Task: estimate the PET-MAD-S 1.6 (machine-learned potential) result for monoclinic Ga2S3 in Cc.
Answer: volume of the unit cell (Z = 4) 438.1 Å³